Simulation summary

| formula | space group | method | result |
|---|---|---|---|
| In3SiS4 | I-43m, #217 | r²SCAN | unit-cell volume (16 atoms) 379.7 Å³; volume per atom 23.73 Å³ |
| MgSb6 | P-31m, #162 | r2SCAN+rVV10 | volume of the conventional unit cell 244.0 Å³; number of atoms in the cell 7 |
| UAlSi | I41md, #109 | r²SCAN | unit cell volume (Z = 4) 247.4 Å³ |
| Co3Ga2In2 | R-3m, #166 | r²SCAN | volume of the unit cell (hexagonal axes) 310.2 Å³; number of atoms in the cell 21; volume per atom 14.77 Å³ |
| chalcopyrite AgAlTe2 | - | GGA-PBE | conventional cell volume (16 atoms) 502.7 Å³; volume per atom 31.42 Å³ |
| TiHfCN | P4/mmm, #123 | GGA-PBEsol | volume of the unit cell (4 atoms) 43.07 Å³ |
| Li7Mg2F11 | P1, #1 | r²SCAN | unit-cell volume (Z = 1) 184.6 Å³ |
| AlInGa2P3As | Imm2, #44 | PET-OMat-S (machine-learned potential) | unit cell volume 732.9 Å³; number of atoms in the cell 32 |